[r2SCAN meta-GGA] tetragonal Ba-Mg-Ag compound Ba5MgAg2 [I4/mcm, No. 140]: net moment = 0.01 μB/formula unit